Calculated properties

At the DFT-PBEsol level, LiNbO3 (#38) shows a unit cell volume of 122.7 Å³ and a number of atoms in the cell of 10.